Simulation summary

Task: estimate the DFT (r2SCAN) result for MgHf3N4 (space group Pm-3m, #221).
Answer: vibrational contribution to the free energy at 50 K 65 meV per atom, vibrational contribution to the free energy at 100 K 64 meV per atom, vibrational contribution to the free energy at 200 K 55 meV per atom, vibrational contribution to the free energy at 298 K 38 meV per atom, vibrational contribution to the free energy at 600 K -48 meV per atom and vibrational contribution to the free energy at 1000 K -219 meV per atom

Task: estimate the DFT (r2SCAN) result for Ba2SiO2S2 (space group P21/m, #11).
Answer: vibrational contribution to the free energy at 50 K 51 meV per atom, vibrational contribution to the free energy at 100 K 48 meV per atom, vibrational contribution to the free energy at 200 K 32 meV per atom, vibrational contribution to the free energy at 298 K 6 meV per atom, vibrational contribution to the free energy at 600 K -110 meV per atom and vibrational contribution to the free energy at 1000 K -321 meV per atom

Task: estimate the DFT (r2SCAN) result for KZn(CO3)F (space group P-6c2, #188).
Answer: vibrational contribution to the free energy at 50 K 83 meV per atom, vibrational contribution to the free energy at 100 K 80 meV per atom, vibrational contribution to the free energy at 200 K 69 meV per atom, vibrational contribution to the free energy at 298 K 49 meV per atom, vibrational contribution to the free energy at 600 K -44 meV per atom and vibrational contribution to the free energy at 1000 K -219 meV per atom

Task: estimate the DFT (r2SCAN) result for Th2B2C3 (space group Pnnm).
Answer: vibrational contribution to the free energy at 50 K 82 meV per atom, vibrational contribution to the free energy at 100 K 80 meV per atom, vibrational contribution to the free energy at 200 K 70 meV per atom, vibrational contribution to the free energy at 298 K 54 meV per atom, vibrational contribution to the free energy at 600 K -29 meV per atom and vibrational contribution to the free energy at 1000 K -192 meV per atom

Q: What does DFT (r2SCAN) give for Pd2In (space group Pnma)?
A: The vibrational contribution to the free energy at 50 K is 22 meV per atom, the vibrational contribution to the free energy at 100 K is 17 meV per atom, the vibrational contribution to the free energy at 200 K is -8 meV per atom, the vibrational contribution to the free energy at 298 K is -44 meV per atom, the vibrational contribution to the free energy at 600 K is -199 meV per atom and the vibrational contribution to the free energy at 1000 K is -465 meV per atom.

Task: estimate the r2SCAN+U result for Rb2MnF6 (space group Fm-3m).
Answer: vibrational contribution to the free energy at 50 K 48 meV per atom, vibrational contribution to the free energy at 100 K 43 meV per atom, vibrational contribution to the free energy at 200 K 26 meV per atom, vibrational contribution to the free energy at 298 K -1 meV per atom, vibrational contribution to the free energy at 600 K -122 meV per atom and vibrational contribution to the free energy at 1000 K -340 meV per atom

Task: estimate the DFT (r2SCAN) result for Ba2Ta2O7 (space group Cmcm, #63).
Answer: vibrational contribution to the free energy at 50 K 59 meV per atom, vibrational contribution to the free energy at 100 K 57 meV per atom, vibrational contribution to the free energy at 200 K 44 meV per atom, vibrational contribution to the free energy at 298 K 24 meV per atom, vibrational contribution to the free energy at 600 K -75 meV per atom and vibrational contribution to the free energy at 1000 K -263 meV per atom

Q: What does r2SCAN+U give for Sr2CrVO6 (space group Fm-3m, #225)?
A: The vibrational contribution to the free energy at 50 K is 63 meV per atom, the vibrational contribution to the free energy at 100 K is 62 meV per atom, the vibrational contribution to the free energy at 200 K is 52 meV per atom, the vibrational contribution to the free energy at 298 K is 36 meV per atom, the vibrational contribution to the free energy at 600 K is -52 meV per atom and the vibrational contribution to the free energy at 1000 K is -225 meV per atom.

Q: What does DFT (r2SCAN) give for BaTaF7 (space group P21/m, #11)?
A: The vibrational contribution to the free energy at 50 K is 51 meV per atom, the vibrational contribution to the free energy at 100 K is 48 meV per atom, the vibrational contribution to the free energy at 200 K is 33 meV per atom, the vibrational contribution to the free energy at 298 K is 9 meV per atom, the vibrational contribution to the free energy at 600 K is -102 meV per atom and the vibrational contribution to the free energy at 1000 K is -306 meV per atom.

Q: What does DFT (r2SCAN) give for ScAu2Al (space group Fm-3m, #225)?
A: The vibrational contribution to the free energy at 50 K is 22 meV per atom, the vibrational contribution to the free energy at 100 K is 14 meV per atom, the vibrational contribution to the free energy at 200 K is -16 meV per atom, the vibrational contribution to the free energy at 298 K is -56 meV per atom, the vibrational contribution to the free energy at 600 K is -225 meV per atom and the vibrational contribution to the free energy at 1000 K is -507 meV per atom.

Task: estimate the r2SCAN+rVV10 result for SrCuSbSe3 (space group P21/m, #11).
Answer: vibrational contribution to the free energy at 50 K 20 meV per atom, vibrational contribution to the free energy at 100 K 13 meV per atom, vibrational contribution to the free energy at 200 K -14 meV per atom, vibrational contribution to the free energy at 298 K -52 meV per atom, vibrational contribution to the free energy at 600 K -216 meV per atom and vibrational contribution to the free energy at 1000 K -492 meV per atom

Q: What does DFT (r2SCAN) give for brownmillerite Sr2In2O5 (space group Ima2)?
A: The vibrational contribution to the free energy at 50 K is 50 meV per atom, the vibrational contribution to the free energy at 100 K is 48 meV per atom, the vibrational contribution to the free energy at 200 K is 34 meV per atom, the vibrational contribution to the free energy at 298 K is 12 meV per atom, the vibrational contribution to the free energy at 600 K is -95 meV per atom and the vibrational contribution to the free energy at 1000 K is -295 meV per atom.